Calculated properties

$\mathrm{Mn_{Ga}}$ in In–Ga–Zn–O glass (14.3 at.% In, 14.3 at.% Ga, 14.3 at.% Zn and 57.1 at.% O) (average over sites) was studied in HSE06 (remark: this method missed its lab check; a learned potential made the glass), where its E_vert(+1→0) referenced to the valence band maximum equals 2.68 eV, its +1 → 0 charge transition level below the conduction band bottom, atoms fixed in the relaxed structure of charge state +1 equals 0.05 eV, its E_vert(0→+1) referenced to the valence band maximum equals 0.10 eV and its 0 → +1 charge transition level below the conduction band bottom, atoms fixed in the relaxed structure of charge state 0 equals 2.59 eV.